Computed values

crystal & space group & functional & result \\
\hline
tetragonal Li2(N3)Br & P-4m2 & GGA-PBE & unit cell volume 111.0 Å³; number of formula units Z 1 \\
orthorhombic GaTaO4 & Pnc2 & SevenNet-0 (machine-learned potential) & cell volume 132.4 Å³; number of atoms in the cell 12 \\
tetragonal MgAg2SiS4 & I-4 & AM05 & volume of the conventional unit cell 339.8 Å³; number of formula units Z 2 \\
hexagonal MgNbN2 & P6_3/mmc & r²SCAN & cell volume (8 atoms) 82.88 Å³ \\
orthorhombic Nb3W2Mo & Amm2 & PET-OMat-S (machine-learned potential) & conventional cell volume (Z = 2) 204.2 Å³ \\
monoclinic Mn2O3 & C2/c & r2SCAN+rVV10 & unit cell volume (20 atoms) 201.8 Å³ \\
monoclinic C4H4N8 & P2_1/c & r2SCAN+D3(BJ) & cell volume V (Z = 2) 324.8 Å³; volume per atom 10.15 Å³ \\
orthorhombic Ti2Ga3Al3 & Pmmm & r²SCAN & conventional cell volume 122.3 Å³; number of atoms in the cell 8 \\